Within MACE-MPA-0 (machine-learned potential), HgCu₄S₃Se₂ (space group #8) is found to have a volume of the conventional unit cell of 411.7 Å³ and a number of atoms in the cell of 20.
LaNi2Si2 (space group I4/mmm) was studied in PBE, where its volume of the conventional unit cell equals 164.5 Å³, its number of formula units Z equals 2 and its volume per atom equals 16.45 Å³.
LiS (space group #194) was studied in LDA, where its cell volume equals 122.2 Å³ and its number of atoms in the cell equals 8.
RbGeO (space group #139) was studied in SevenNet-l3i5 (machine-learned potential), where its conventional cell volume equals 407.4 Å³ and its number of formula units Z equals 4.
Within r2SCAN, AgAsSe (space group Pnma) is found to have a cell volume V (Z = 4) of 307.0 Å³.
Sr2AgGa3 (space group Pmm2) was studied in PBEsol, where its unit cell volume equals 148.9 Å³ and its number of formula units Z equals 1.
Pt₂Ni₂GeSi (space group #99) was studied in LAK, where its unit cell volume (6 atoms) equals 81.59 Å³ and its volume per atom equals 13.60 Å³.
NbNiB (space group #63) was studied in r2SCAN, where its conventional cell volume equals 133.1 Å³ and its number of atoms in the cell equals 12.
Within MACE-MPA-0 (machine-learned potential), Ta₃Se₂S₂ (space group #8) is found to have a volume of the unit cell (14 atoms) of 259.0 Å³ and a volume per atom of 18.50 Å³.
NaCuTe (space group #129) was studied in r2SCAN+rVV10, where its cell volume (6 atoms) equals 132.4 Å³ and its volume per atom equals 22.07 Å³.
Sc₂ThN₃ (space group #164) was studied in r2SCAN, where its cell volume V (Z = 1) equals 79.86 Å³.
A-type Sc₂O₃ was studied in PBE, where its volume of the conventional unit cell equals 55.93 Å³ and its number of formula units Z equals 1.
Within r2SCAN, Ca₃Hf₂O₇ (space group #36) is found to have a volume of the unit cell (48 atoms) of 637.0 Å³.
Within r2SCAN+U, cubic BaFeO₃ (space group #221) is found to have a cell volume of 62.15 Å³ and a number of formula units Z of 1.
Within PET-MAD-S 1.6+D3(BJ) (machine-learned potential), MgSnPbBr6 (space group P312) is found to have a cell volume V (9 atoms) of 283.7 Å³.
Within r2SCAN, NaHf2Ta4Bi2 (space group Amm2) is found to have a unit-cell volume of 404.3 Å³ and a number of formula units Z of 2.